Simulation summary

compound	space group	method	result
Ba2CrO5	I4mm	r2SCAN meta-GGA	conventional cell volume 266.2 Å³; number of formula units Z 2
OsTeS	P213	r2SCAN+rVV10	conventional cell volume 220.1 Å³; number of atoms in the cell 12; volume per atom 18.34 Å³
In	R-3m	DFT (PBEsol)	conventional cell volume (hexagonal axes, 3 atoms) 76.99 Å³; volume per atom 25.66 Å³
NbCoGa5	P4/mmm	r2SCAN meta-GGA	conventional cell volume (7 atoms) 106.1 Å³; volume per atom 15.16 Å³
Sr2ClF3	Pn-3m	PET-OMAD-S (machine-learned potential)	conventional cell volume (12 atoms) 233.4 Å³
α′-CoFe	-	PET-OMat-S (machine-learned potential)	conventional cell volume 22.95 Å³; number of formula units Z 1
CdAl2SiP4	I-42m	r2SCAN+rVV10	conventional cell volume 331.4 Å³; number of atoms in the cell 16
Pd6InSn	Fm-3m	MS2	conventional cell volume 501.3 Å³; number of atoms in the cell 32